Calculated properties

Formula; Space group; Theory; Magnetic moment [μB per atom]
Fe12As5; R32; r²SCAN; 1.7
ReMnSi; P-3m1; r²SCAN; 0.0
double perovskite Ba2InNbO6; -; GGA-PBEsol; 0.0
Cs2AgTcBr6; Fm-3m; r²SCAN; 0.2
AgSn6As2P; R-3m; r2SCAN+rVV10; 0.0
Rb2Pb2Se3; I213; r2SCAN+rVV10; 0.0
ZnIn2Se2S2; C2; vdW-DF-cx; 0.0
BaCN2; R-3m; r²SCAN; 0.0
Re2BeB; P3m1; r²SCAN; 0.0
NaSrPo3; Cmcm; r2SCAN+rVV10; 0.0
Rb2PdF6; Fm-3m; HSE; 0.0
2H-LiNbS2; P63/mmc; r2SCAN+D4; 0.0
BiGaO4; Cmmm; r²SCAN; 0.0
KNaThF6; P-3; r²SCAN; 0.0
RhP; Pnma; r²SCAN; 0.0
Tl2HfO2F2; P-3m1; HSE; 0.0